Computed values

With DFT-r2SCAN, we obtain for trigonal AlSiP [P3m1, #156] (at a temperature of 600 K) a median free path of the heat carriers of 85 nm, a median group velocity v$_g$ of the heat carriers of 4.4 km/s and a κ-weighted median phonon relaxation time of 19 ps.
With r²SCAN+rVV10, we obtain for TlRe3Se4Cl2 [P-1] (at 300 K) a median free path of the heat carriers of 14 nm, a median group velocity v$_g$ of the heat carriers of 1.3 km/s and a κ-weighted median phonon relaxation time of 10 ps.
With DFT-r2SCAN, we obtain for tetragonal CuHg$_2$BSe$_4$ [I$\bar{4}$, #82] (at a temperature of 300 K) a median free path of the heat carriers of 26 nm, a median group velocity v$_g$ of the heat carriers of 1.5 km/s and a κ-weighted median phonon relaxation time of 13 ps.
With DFT-r2SCAN, we obtain for rock-salt lithium fluoride (at a temperature of 300 K) a median free path of the heat carriers of 14 nm, a median group velocity v$_g$ of the heat carriers of 4.5 km/s and a κ-weighted median phonon relaxation time of 3.0 ps.
Calculations on Co(IO3)2 [P21] (at 600 K) with DFT-r2SCAN yield a median free path of the heat carriers of 9.0 nm, a median group velocity v$_g$ of the heat carriers of 2.2 km/s and a κ-weighted median phonon relaxation time of 4.0 ps.
With DFT-r2SCAN, we obtain for cubic Cu$_3$AsS$_4$ [P$\bar{4}$3m, #215] (at a temperature of 300 K) a median free path of the heat carriers of 45 nm, a median group velocity v$_g$ of the heat carriers of 2.3 km/s and a κ-weighted median phonon relaxation time of 17 ps.
With DFT-r2SCAN, we obtain for Sr2InF7 [P21/c] (at 300 K) a median free path of the heat carriers of 14 nm, a median group velocity v$_g$ of the heat carriers of 2.6 km/s and a κ-weighted median phonon relaxation time of 4.5 ps.
With r²SCAN+rVV10, we obtain for rhombohedral PtTe [R$\bar{3}$m, #166] (at a temperature of 600 K) a median free path of the heat carriers of 36 nm, a median group velocity v$_g$ of the heat carriers of 1.6 km/s and a κ-weighted median phonon relaxation time of 22 ps.
With DFT-r2SCAN, we obtain for chondrodite Mg$_5$Si$_2$O$_8$F$_2$ (at a temperature of 600 K) a median free path of the heat carriers of 15 nm, a median group velocity v$_g$ of the heat carriers of 4.5 km/s and a κ-weighted median phonon relaxation time of 3.1 ps.
Calculations on KCuPO4 [Cmce] (at 300 K) with DFT-r2SCAN yield a median free path of the heat carriers of 22 nm, a median group velocity v$_g$ of the heat carriers of 2.5 km/s and a κ-weighted median phonon relaxation time of 6.5 ps.
Calculations on beta-tricalcium dinitride (at a temperature of 600 K) with DFT-r2SCAN yield a median free path of the heat carriers of 15 nm, a median group velocity v$_g$ of the heat carriers of 3.5 km/s and a κ-weighted median phonon relaxation time of 3.6 ps.
Calculations on trigonal MgRu$_2$O$_6$ [P321, #150] (at a temperature of 300 K) with DFT-r2SCAN yield a median free path of the heat carriers of 110 nm, a median group velocity v$_g$ of the heat carriers of 4.3 km/s and a κ-weighted median phonon relaxation time of 24 ps.